Computed values

We ran the study of a defect (r2SCAN, against HSE06's band edges, with one trapped carrier's self-interaction removed) on Cu_i in scandium aluminum nitride ScAl3N4 (Cm, #8) and found that its formation energy of the defect with the Fermi level at mid-gap, under growth conditions that favour it is 3.17 eV and its E_f(Cu_i) at EF = E_VBM + Eg/2 with μ_Cu at its elemental value is 3.17 eV. We ran the study of a defect (r2SCAN, against HSE06's band edges) on Co_Hf in cotunnite hafnium oxide and found that its formation energy of the defect with the Fermi level at mid-gap, under growth conditions that favour it is 1.21 eV. We ran the study of a defect (r2SCAN, against HSE06's band edges, with one trapped carrier's self-interaction removed) on Na_i in calcium tantalum oxide CaTa4O11 (P6322, #182) and found that its formation energy of the defect with the Fermi level at mid-gap, under growth conditions that favour it is -1.31 eV and its E_f(Na_i) at EF = E_VBM + Eg/2 with μ_Na at its elemental value is -2.85 eV. We ran the study of a defect (r2SCAN, against HSE06's band edges) on Cr_Na in sodium boride NaB3 (P4/mbm, #127) and found that its formation energy of the defect with the Fermi level at mid-gap, under growth conditions that favour it is 2.22 eV and its defect formation energy E_f (most stable site, EF at mid-gap, growth conditions favoring the defect) is 2.22 eV.